With DFT-r2SCAN, we obtain for Y4In3Ga in P4/mmm (remark: metallic, and in good metals electrons carry most of the heat) a bulk over shear modulus of 2.43, a longitudinal sound speed of 3.96 km/s, a transverse sound speed of 2.04 km/s, a mean sound speed of 2.29 km/s, a Debye temperature of 231 K and a minimum lattice thermal conductivity of 0.52 W/(m K). With DFT-r2SCAN, we obtain for chalcopyrite copper gallium disulfide a bulk over shear modulus of 2.18, a longitudinal sound speed of 5.60 km/s, a transverse sound speed of 2.99 km/s, a mean sound speed of 3.34 km/s, a Debye temperature of 375 K and a minimum lattice thermal conductivity of 0.92 W/(m K). Measurements on CuGaS2 (I-42d) find a Debye temperature of 356 K (single crystal). Calculations on Mg2RhB6 in Pbam with DFT-r2SCAN (remark: metallic, and in good metals electrons carry most of the heat) yield a bulk over shear modulus of 1.35, a longitudinal sound speed of 9.46 km/s, a transverse sound speed of 5.77 km/s, a mean sound speed of 6.38 km/s, a Debye temperature of 902 K and a minimum lattice thermal conductivity of 2.6 W/(m K). Calculations on Ca2IrAu3Ga4 in P-4m2 with DFT-r2SCAN (remark: metallic, and in good metals electrons carry most of the heat) yield a bulk over shear modulus of 2.85, a longitudinal sound speed of 3.86 km/s, a transverse sound speed of 1.89 km/s, a mean sound speed of 2.12 km/s, a Debye temperature of 235 K and a minimum lattice thermal conductivity of 0.59 W/(m K). With DFT-r2SCAN, we obtain for AgCuIn10S16 in P-4m2 a bulk over shear modulus of 2.92, a longitudinal sound speed of 4.74 km/s, a transverse sound speed of 2.30 km/s, a mean sound speed of 2.58 km/s, a Debye temperature of 272 K and a minimum lattice thermal conductivity of 0.65 W/(m K). Calculations on La2YIr9 in R-3m with DFT-r2SCAN (remark: metallic, and in good metals electrons carry most of the heat) yield a bulk over shear modulus of 3.80, a longitudinal sound speed of 4.17 km/s, a transverse sound speed of 1.84 km/s, a mean sound speed of 2.08 km/s, a Debye temperature of 235 K and a minimum lattice thermal conductivity of 0.63 W/(m K). Calculations on Mg5SeS4 in I4/mmm with DFT-r2SCAN yield a bulk over shear modulus of 1.39, a longitudinal sound speed of 7.05 km/s, a transverse sound speed of 4.27 km/s, a mean sound speed of 4.72 km/s, a Debye temperature of 534 K and a minimum lattice thermal conductivity of 1.3 W/(m K). With DFT-r2SCAN, we obtain for Pt6Ga8Si in R-3 (remark: metallic, and in good metals electrons carry most of the heat) a bulk over shear modulus of 3.37, a longitudinal sound speed of 4.25 km/s, a transverse sound speed of 1.96 km/s, a mean sound speed of 2.21 km/s, a Debye temperature of 260 K and a minimum lattice thermal conductivity of 0.71 W/(m K). Calculations on C5H4N2O7U in P21/c with r2SCAN+rVV10 yield a bulk over shear modulus of 2.33, a longitudinal sound speed of 3.80 km/s, a transverse sound speed of 1.99 km/s, a mean sound speed of 2.22 km/s, a Debye temperature of 302 K and a minimum lattice thermal conductivity of 0.90 W/(m K). Calculations on Sn3SbAs4 in Cmmm with DFT-r2SCAN (remark: metallic, and in good metals electrons carry most of the heat) yield a bulk over shear modulus of 1.81, a longitudinal sound speed of 4.29 km/s, a transverse sound speed of 2.42 km/s, a mean sound speed of 2.69 km/s, a Debye temperature of 278 K and a minimum lattice thermal conductivity of 0.61 W/(m K). With DFT-r2SCAN, we obtain for K2VO2F3 in Pnma a bulk over shear modulus of 1.81, a longitudinal sound speed of 4.69 km/s, a transverse sound speed of 2.65 km/s, a mean sound speed of 2.95 km/s, a Debye temperature of 359 K and a minimum lattice thermal conductivity of 0.93 W/(m K). Calculations on BaAgSeF in P4/nmm with DFT-r2SCAN yield a bulk over shear modulus of 2.19, a longitudinal sound speed of 3.66 km/s, a transverse sound speed of 1.95 km/s, a mean sound speed of 2.18 km/s, a Debye temperature of 230 K and a minimum lattice thermal conductivity of 0.53 W/(m K).